Computed values

Compound	Symmetry	Case	measured	Method	Result
TiFeH2	Cmmm	no spin	TiFeH2 (phase not stated): density = 5.47 g/cm³	r2SCAN meta-GGA	ρ$_{calc}$ 6.01 g/cm³; cohesive energy 3.66 eV/atom; density of states at the Fermi level 0.61 per eV per atom
ScCoIrGa4	P4/mmm	-	-	r2SCAN meta-GGA	ρ$_{calc}$ 9.07 g/cm³; cohesive energy 4.43 eV/atom; density of states at the Fermi level 0.424 per eV per atom
BaEuTe4	P4/nbm	-	-	GGA-PBE	ρ$_{calc}$ 6.13 g/cm³; energy above the lowest-energy combination of other phases 13 meV per atom; cohesive energy 3.42 eV/atom; density of states at the Fermi level 0.18 per eV per atom
AlFeLa$_2$O$_6$	No. 148	-	-	r²SCAN+U	ρ$_{calc}$ 6.56 g/cm³; energy above the lowest-energy combination of other phases 21 meV per atom
Al$_2$Au$_2$Cd	No. 115	-	-	r2SCAN meta-GGA	ρ$_{calc}$ 7.98 g/cm³; energy above the lowest-energy combination of other phases 232 meV per atom; cohesive energy 3.16 eV/atom; density of states at the Fermi level 0.42 per eV per atom
CO$_2$	No. 122	-	CO2 (solid, Pa-3): density = 1.53 g/cm³	GGA-PBE	ρ$_{calc}$ 3.11 g/cm³; energy above the lowest-energy combination of other phases 493 meV per atom; cohesive energy 5.56 eV/atom
K$_2$O$_6$ScTc	No. 225	-	-	r2SCAN meta-GGA	ρ$_{calc}$ 4.16 g/cm³; energy above the lowest-energy combination of other phases 80 meV per atom; cohesive energy 5.16 eV/atom
O$_6$Pb$_3$Ti	No. 100	-	-	GGA-PBEsol	ρ$_{calc}$ 8.59 g/cm³